DFT results

Na (C2/m, #12)
functional: MS2
remark: doubtful: it includes the strain energy of another functional's geometry
energy relative to the bcc structure: -2.66 meV/atom